Simulation summary

amorphous W68Al14B12Zr6 was studied in DFT-r2SCAN (remark: a learned potential made the glass; not converged), where its Seebeck coefficient at 300 K equals 0.1 μV/K.